Formula	Space group	Method	Result
Ruddlesden-Popper strontium orthostannate	I4/mmm	BEEF-vdW	volume of the conventional unit cell (Z = 2) 217.7 Å³
Ti3NbPd	C2/m	r2SCAN	unit-cell volume (20 atoms) 331.8 Å³
KAlS2	I-42d	r²SCAN+rVV10	unit cell volume (16 atoms) 391.8 Å³
ReOsB4	P-6m2	r2SCAN	cell volume (Z = 1) 54.18 Å³